Au$_{6}$Mg$_{2}$Sn in No. 12 was studied in DFT (r2SCAN), where its bulk resistivity times mean free path along the axis where the product is largest equals 15.8 ×10⁻¹⁶ Ω m².